| crystal | case | theory | directionally averaged hole effective mass (harmonic mean) [m0] | measured |
|---|---|---|---|---|
| ZnTe | P = 1.5 GPa | WC | 0.186 | ZnTe (zincblende, F-43m) at ambient pressure: hole mass = 0.68 m_e (300 K) |